[PET-OMAD-S (machine-learned potential)] pyrite-type MgTe2 (Pa-3): aggregate compressional wave velocity VP = 3.670 km s⁻¹, S-wave velocity of the polycrystalline material = 2.098 km s⁻¹, elastic-constant Debye temperature TD = 227.1 K